Crystal & Symmetry & Theory & Result \\
\hline
FHgO$_2$Sb & P2$_1$/m & r2SCAN+rVV10 & unit-cell volume (10 atoms) 158.5 Å³ \\
Al$_6$Ga$_5$Ir$_4$ & R3 & DFT (r2SCAN) & unit-cell volume (hexagonal axes) 1393 Å³; number of atoms in the cell 90 \\
BaGaSb$_3$Sn & P2$_1$/m & DFT (r2SCAN) & unit-cell volume (Z = 2) 403.2 Å³ \\
InNi$_6$Sc$_3$Zn$_2$ & Immm & DFT-PBEsol & unit-cell volume 329.2 Å³; number of atoms in the cell 24 \\
BeHN & P4/nmm & rev-vdW-DF2 & unit-cell volume 43.26 Å³; number of atoms in the cell 6; volume per atom 7.210 Å³ \\
Au$_3$Pt & I4/mmm & r2SCAN+SOC & unit-cell volume 134.3 Å³; number of formula units Z 2 \\
Ti4MnCo5 & P4/mmm & DFT (r2SCAN) & unit-cell volume (Z = 1) 130.6 Å³ \\
K$_2$S & Fm$\bar{3}$m & PET-OMATPES (a learned potential that was trained on r2SCAN), at its own relaxed structure and not DFT's & unit-cell volume (12 atoms) 407.8 Å³; volume per atom 33.98 Å³ \\
CaN$_4$Zr$_3$ & Pm$\bar{3}$m & DFT (r2SCAN) & unit-cell volume (8 atoms) 99.20 Å³ \\
Bi$_2$LaPd & P4/nmm & DFT (r2SCAN) & unit-cell volume 221.1 Å³; number of formula units Z 2 \\
GeIn$_2$SnTe$_4$ & P2/m & SOGGA & unit-cell volume 225.9 Å³; number of formula units Z 1; volume per atom 28.24 Å³ \\
AlTaZr & P6$_3$/mmc & DFT-PBEsol & unit-cell volume 109.2 Å³; number of formula units Z 2 \\